First-principles data

Within PBEsol, orthorhombic MgScZr2 (Pmm2, no. 25) is found to have a unit cell volume (4 atoms) of 89.69 Å³ and a volume per atom of 22.42 Å³.
LaZrCu2Sb2 (P-3m1) was studied in HSE06, where its volume of the conventional unit cell (Z = 1) equals 130.4 Å³.
tetragonal AuNbZr2 (P4/mmm, no. 123) was studied in r2SCAN+SOC, where its unit cell volume (4 atoms) equals 79.61 Å³.
monoclinic AlN6Sc5 (C2/m, no. 12) was studied in r²SCAN, where its volume of the conventional unit cell (24 atoms) equals 263.5 Å³.
Within r²SCAN, orthorhombic Ga9Rh2Sc3 (Immm, no. 71) is found to have a conventional cell volume (28 atoms) of 458.9 Å³.
hexagonal AlZr3 (P-6m2, no. 187) was studied in r²SCAN, where its cell volume (Z = 1) equals 87.98 Å³.
Within OFR2, cubic NiSn2 (Fm-3m, no. 225) is found to have a conventional cell volume of 238.3 Å³, a number of atoms in the cell of 12 and a volume per atom of 19.86 Å³.
calcite-type BO3Sc was studied in PET-OMAD-S (machine-learned potential), where its unit cell volume (hexagonal axes) equals 298.3 Å³ and its number of atoms in the cell equals 30.
tetragonal As2HoNi4 (P4_2/mnm, no. 136) was studied in r²SCAN, where its conventional cell volume (14 atoms) equals 192.4 Å³ and its volume per atom equals 13.74 Å³.
Within PBEsol, Fe3Pt2 (I4/mmm) (remark: doubtful: it relaxed to a cell whose proportions differ from the given one's by over 8%) is found to have a conventional cell volume (10 atoms) of 130.9 Å³ and a volume per atom of 13.09 Å³.
monoclinic CuK3Mo2O8 (C2/c, no. 15) was studied in r²SCAN, where its volume of the unit cell (Z = 4) equals 933.5 Å³.
orthorhombic BeHo5Ni3 (Imm2, no. 44) was studied in r²SCAN, where its conventional cell volume (18 atoms) equals 375.3 Å³.
Within PET-MAD-S 1.6 (machine-learned potential), LiTaO3 (R-3c) is found to have a unit cell volume (hexagonal axes) of 317.4 Å³, a number of formula units Z of 6 and a volume per atom of 10.58 Å³.
tetragonal As2InN4Y (P-4m2, no. 115) was studied in PET-OMAD-S (machine-learned potential), where its unit cell volume equals 103.0 Å³, its number of atoms in the cell equals 8 and its volume per atom equals 12.87 Å³.
Er2Y2Fe2NiCuC4 (P-4m2) was studied in r²SCAN, where its cell volume (24 atoms) equals 367.2 Å³.
monoclinic Ge5Si3 (Cm, no. 8) was studied in GFN1-xTB (tight binding), where its volume of the conventional unit cell equals 375.1 Å³ and its number of atoms in the cell equals 16.